Compound  Symmetry  Theory  Result
InPd3Sc4  R-3m  PET-OMat-S (machine-learned potential)  unit-cell volume (hexagonal axes, 24 atoms) 464.0 Å³; volume per atom 19.33 Å³
Ag5Rh2Ba4  P2/m  r²SCAN  unit cell volume 306.9 Å³; number of formula units Z 1; volume per atom 27.90 Å³